First-principles data

1. wurtzite ZnO (P63mc), Ag on Zn's site next to interstitial Zn: HSE06 defect magnetic moment μ in the q = +1 state 0 μ_B
2. gallium mononitride, complex of a Sc-on-Ga substitution and a Be-on-Ga substitution (Sc_Ga–Be_Ga): HSE06 defect magnetic moment μ in the q = 0 state 1 μ_B, defect magnetic moment μ in the q = -1 state 0 μ_B
3. α-quartz germanium(IV) oxide (P3_121), complex of an Y-on-Ge substitution and an Al-on-Ge substitution (Y_Ge–Al_Ge): HSE06 (remark: Al_Ge–Y_Ge can rearrange into a lower defect; the host may rearrange around Al_Ge–Y_Ge(+2); another spin is within 0.1 eV) defect magnetic moment μ in the q = +2 state 4 μ_B
4. wurtzite AlN (P63mc), C on N's site next to C on N's site: HSE06 (remark: C_N–C_N(+3) may not be converged) defect magnetic moment μ in the q = +3 state 1 μ_B
5. β-trisilicon tetranitride (P6_3/m), complex of a P-on-Si substitution and a Mg-on-Si substitution (P_Si–Mg_Si): HSE06 defect magnetic moment μ in the q = +1 state 2 μ_B, defect magnetic moment μ in the q = 0 state 1 μ_B, defect magnetic moment μ in the q = -1 state 0 μ_B, defect magnetic moment μ in the q = -3 state 0 μ_B
6. polar orthorhombic hafnium(IV) oxide (Pca2_1), complex of a Zr-on-Hf substitution and a Ta-on-Hf substitution (Zr_Hf–Ta_Hf): HSE06 (remark: some electrons of Ta_Hf–Zr_Hf(-4) may be the host's own) defect magnetic moment μ in the q = -4 state 1 μ_B
7. magnesium monoxide, complex of a Sc-on-Mg substitution and a Ga-on-Mg substitution (Sc_Mg–Ga_Mg): HSE06 defect magnetic moment μ in the q = +2 state 0 μ_B, defect magnetic moment μ in the q = 0 state 0 μ_B, defect magnetic moment μ in the q = -1 state 1 μ_B
8. hexagonal lanthanum sesquioxide, complex of a missing La atom and a Zr-on-La substitution (v_La–Zr_La): HSE06 defect magnetic moment μ in the q = -2 state 0 μ_B, defect magnetic moment μ in the q = -3 state 1 μ_B
9. 2H-WSe2 (P63/mmc), Cl on Se's site: HSE06 defect magnetic moment μ in the q = +1 state 0 μ_B, defect magnetic moment μ in the q = 0 state 1 μ_B
10. 4H-carborundum, complex of a Sc-on-Si substitution and a B-on-C substitution (Sc_Si–B_C): HSE06 (remark: B_C–Sc_Si(+3) can rearrange into a lower defect; B_C–Sc_Si(+3) has rearranged away from the named sites; B_C–Sc_Si can rearrange into a lower defect) defect magnetic moment μ in the q = +3 state 1 μ_B
11. hexagonal boron nitride, interstitial H (H_i): HSE06 defect magnetic moment μ in the q = +1 state 0 μ_B, defect magnetic moment μ in the q = -1 state 0 μ_B
12. germanium, complex of interstitial Li and a substitutional C dopant (Li_i–C_Ge): HSE06 defect magnetic moment μ in the q = +1 state 0 μ_B
13. cubic scandium sesquioxide, complex of a missing Sc atom and a Mg-on-Sc substitution (v_Sc–Mg_Sc): HSE06 (remark: Mg_Sc–v_Sc(+2) can rearrange into a lower defect; the host may rearrange around Mg_Sc–v_Sc(+2); another spin is within 0.1 eV) defect magnetic moment μ in the q = +2 state 2 μ_B
14. monoclinic indium gallium zinc oxide (P2/m), complex of a missing O atom and a Mg-on-Zn substitution (v_O–Mg_Zn), long-range-ordered alloy: HSE06 defect magnetic moment μ in the q = +2 state 0 μ_B, defect magnetic moment μ in the q = 0 state 0 μ_B
15. diamond cubic Si (Fd-3m), As on Si's site next to interstitial F: HSE06 defect magnetic moment μ in the q = +2 state 0 μ_B, defect magnetic moment μ in the q = 0 state 0 μ_B
16. 2H-moly disulfide (P6_3/mmc), complex of interstitial H and a Se-on-S substitution (H_i–Se_S): HSE06 defect magnetic moment μ in the q = +1 state 0 μ_B, defect magnetic moment μ in the q = 0 state 1 μ_B, defect magnetic moment μ in the q = -1 state 0 μ_B
17. ordered Hf0.5Zr0.5O2 (Pc), complex of interstitial H and an Y-on-Zr substitution (H_i–Y_Zr), long-range-ordered alloy: HSE06 defect magnetic moment μ in the q = +1 state 1 μ_B, defect magnetic moment μ in the q = 0 state 0 μ_B, defect magnetic moment μ in the q = -2 state 0 μ_B